compound; functional; remark; vibrational entropy at 300 K [k_B per atom]; zero-point energy [meV/atom]
amorphous Al0.5Si0.34B0.16O1.67; r2SCAN+rVV10; a learned potential made the glass; 1.65; 102
amorphous silicon boron oxynitride (Si0.92B0.08O0.603N0.905); r2SCAN+rVV10; a learned potential made the glass; 1.32; 111
amorphous InGaZnOx (In:Ga:Zn = 44:28:28); r2SCAN+rVV10; a learned potential made the glass; 2.65; 62.3
amorphous Si66B27Ca7 oxynitride with 19% N; r2SCAN+rVV10; a learned potential made the glass; 1.55; 111
amorphous O-Zn-Sn (20 at.% Zn and 20 at.% Sn, balance O); r2SCAN+rVV10; a learned potential made the glass; 2.55; 64.0
amorphous Sn0.4Zn0.29Al0.18Ga0.13O1.56; r2SCAN+rVV10; a learned potential made the glass; 2.32; 70.4
amorphous Si0.64Ba0.36O1.64; r2SCAN+rVV10; a learned potential made the glass; 2.37; 86.0
amorphous silicon yttrium oxynitride (Si0.72Y0.28O0.78N0.72); r2SCAN+rVV10; a learned potential made the glass; 1.71; 96.1
amorphous Te0.4Si0.37Ge0.23; r2SCAN+rVV10; a learned potential made the glass; 4.33; 35.4
amorphous Hf75Si13Ge12 oxide; r2SCAN+rVV10; a learned potential made the glass; 2.31; 73.7
amorphous Si0.66Al0.34O1.83; r2SCAN+rVV10; a learned potential made the glass; 1.72; 100
amorphous silicon zirconium oxynitride (Si0.86Zr0.14O0.687N0.875); r2SCAN+rVV10; a learned potential made the glass; 1.49; 103
amorphous Ti30Nb27Zr24Si19 oxide; r2SCAN+rVV10; a learned potential made the glass; 2.10; 78.0
amorphous Fe87Zr13; r2SCAN; a learned potential made the glass; 3.73; 34.7
amorphous Hf0.6Ti0.4Ox; r2SCAN+rVV10; a learned potential made the glass; 2.29; 70.8
Fe0.66B0.18Hf0.16 glass; r2SCAN; a learned potential made the glass; 3.33; 45.1
amorphous silicon-carbon-hydrogen (36 at.% Si, 44 at.% C and 20 at.% H, density 2.317 g/cm³); r2SCAN+rVV10; a learned potential made the glass; 1.075; 139
amorphous Ge20P10Se52Te18; r2SCAN+rVV10; a learned potential made the glass; 4.92; 28.2
amorphous C56H44 at 1.779 g/cm³; r2SCAN+rVV10; a learned potential made the glass; 0.649; 231
amorphous Hf54Zr27Y10Si9 oxide; r2SCAN+rVV10; a learned potential made the glass; 2.35; 70.4
amorphous Se0.6As0.28In0.12; r2SCAN+rVV10; a learned potential made the glass; 5.05; 25.1
amorphous Hf0.56La0.35Si0.09O1.82; r2SCAN+rVV10; a learned potential made the glass; 2.65; 64.7
amorphous Hf60Al19Zr16Ti5 oxide; r2SCAN+rVV10; a learned potential made the glass; 2.26; 71.9
amorphous Si0.76Ga0.24O1.88; r2SCAN+rVV10; a learned potential made the glass; 1.85; 97.8